Simulation summary

tetragonal Ag$_{2}$AuSn$_{5}$P$_{6}$ [I-42m] (temperature: 900, bands: hse06, carriers: electrons, doping: 19) was studied in strained cells' levels (r2SCAN, without spin-orbit coupling), where its electron DP constant equals 2.4 eV.
chalcopyrite ZnSiAs$_{2}$ was studied in strained cells' levels (r2SCAN, without spin-orbit coupling), where its electron DP constant equals 2.6 eV.